Calculated properties

Y2Ru5Ga9 [I4/mmm] | r²SCAN, intrinsic part, bands filled at 300 K | σSH (r2SCAN, spin ∥ spin current) 11 ħ/e S/cm | spin-Hall conductivity (SHC) at the r²SCAN level 22 ħ/e S/cm